First-principles data

| Compound | Theory | Remark | Static relative permittivity |
|---|---|---|---|
| Zr₀.₆Hf₀.₄OxNy glass (N/(N+O) = 0.5) | r2SCAN | a learned potential made the glass | 28.820 |
| Zr₀.₄₄Ge₀.₃₇Hf₀.₁₉O₂ glass | r2SCAN | a learned potential made the glass | 15.082 |
| amorphous In54Al25W12Zn9 oxide | r2SCAN | a learned potential made the glass | 15.384 |
| Sn₀.₄₆Ga₀.₃₈In₀.₁₆O₁.₇₃ glass | r2SCAN | a learned potential made the glass | 13.516 |
| Ga₂O₃-doped TiO₂ glass (20.5 mol% Ga₂O₃) | r2SCAN | a learned potential made the glass | 23.021 |
| amorphous Hf66Ba23Zr11 oxide | r2SCAN | a learned potential made the glass | 17.561 |
| Si₀.₅₁B₀.₂₉Ba₀.₂OxNy glass (N/(N+O) = 0.21) | r2SCAN | a learned potential made the glass | 7.342 |
| amorphous Si69Ca25Zr6 oxide | r2SCAN | a learned potential made the glass | 6.689 |
| As₁₇Sb₁₃Se₄₄Te₂₆ glass | r²SCAN+rVV10 | a learned potential made the glass | 28.3 |
| SnO₂-Al₂O₃-In₂O₃ glass (20.7 mol% Al₂O₃ and 12.7 mol% In₂O₃, balance SnO₂) | r2SCAN | a learned potential made the glass | 13.127 |
| As₁₃S₃₁Se₅₆ glass | r2SCAN | a learned potential made the glass | 7.127 |